{"formula": "Na5TlF8", "sg": "I-4, no. 82", "xc": "DFT (r2SCAN)", "Cv(50 K) [J/(mol K)]": 64, "Cv(100 K) [J/(mol K)]": 169, "Cv(200 K) [J/(mol K)]": 279, "Cv(298 K) [J/(mol K)]": 314, "Cv(600 K) [J/(mol K)]": 340, "Cv(1000 K) [J/(mol K)]": 346}
{"formula": "BaNi5Ge3", "sg": "Cmcm, no. 63", "xc": "a learned potential, harmonic, at constant volume, without any electrons' part, on a structure that the potential relaxed and DFT didn't", "harmonic phonon heat capacity at 298 K calculated with a machine-learned potential [J/(mol K)]": 209.7}
{"formula": "La2ZnSi", "sg": "Imm2", "xc": "DFT (r2SCAN)", "formation energy relative to the convex hull [meV per atom]": 61, "crystal binding energy relative to isolated atoms [eV/atom]": 4.04, "electronic density of states at the Fermi level N(EF) [per eV per atom]": 0.49, "Sommerfeld parameter γ from the bare DOS at EF [mJ/(mol K²)]": 4.64, "mass density [g/cm3]": 6.19}
{"formula": "Sc3Zr3FeBi2", "sg": "P-62m, no. 189", "xc": "DFT (r2SCAN)", "formation energy relative to the convex hull [meV per atom]": 53, "crystal binding energy relative to isolated atoms [eV/atom]": 4.67, "electronic density of states at the Fermi level N(EF) [per eV per atom]": 0.52, "Sommerfeld parameter γ from the bare DOS at EF [mJ/(mol K²)]": 11.07, "mass density [g/cm3]": 7.04, "ΔHf (incl. SOC) [eV/atom]": -0.383}